With r²SCAN+rVV10, we obtain for glassy Zn0.66In0.34O1.17 (remark: a learned potential made the glass) a mean Born charge (In) of 3.18 e, a mean Born charge (O) of -2.11 e and a mean Born charge (Zn) of 2.10 e.